InNb5TaSb (Pmm2, no. 25) by r2SCAN → r2SCAN electron-phonon resistivity at 300 K in the lowest-resistivity direction 140.45 micro-ohm cm, maximum-to-minimum directional resistivity ratio from the r²SCAN functional 1.12, electrical resistivity due to phonon scattering at 77 K, calculated with Ziman's formula and the r2SCAN functional 26.87 micro-ohm cm, temperature coefficient of the phonon-limited resistivity at 300 K in r2SCAN 0.353 % per K, Drude momentum relaxation time at T = 300 K calculated with r²SCAN 2.9 fs, r2SCAN plasma frequency 3.35 eV